{"compound": "ordered W0.5Mo0.5", "space_group": "Cmmm, no. 65", "method": "LAK", "unit cell volume (4 atoms) [Å³]": 65.73}
{"compound": "BeCuAgGeTe4", "space_group": "I-4, no. 82", "method": "r²SCAN+SOC", "unit cell volume (16 atoms) [Å³]": 437.0}
{"compound": "YSc3Al2N6", "space_group": "P-3m1, no. 164", "method": "r2SCAN", "unit cell volume [Å³]": 130.8, "number of formula units Z": 1}
{"compound": "BaPbSO5", "space_group": "Cm, no. 8", "method": "PBE", "unit cell volume [Å³]": 570.2, "number of formula units Z": 4, "volume per atom [Å³]": 17.82}